LiZn (Pmma); PET-OMAD-S (machine-learned potential) (remark: doubtful: the cell and its end members may not have kept one structure); mixing enthalpy (reference states: Li and Zn, both in space group P63/mmc) -155.9 meV per atom